Within r²SCAN+U, monoclinic BaCa2VF8 (P2/m, no. 10) is found to have a Curie transition temperature of 0.12 K, a molecular-field ordering temperature of 0.81 K, a TCW of 0.81 K and a magnon energy bandwidth of 0.28 meV.
Within r²SCAN+U, monoclinic VP4O12 (C2/c, no. 15) is found to have a Curie transition temperature of 1.8 K, a molecular-field ordering temperature of 6.2 K, a TCW of 6.2 K, a magnon energy bandwidth of 6.5 meV, a quadratic spin-wave dispersion coefficient of 4.7 meV Å² and an A_exch of 0.01 pJ/m.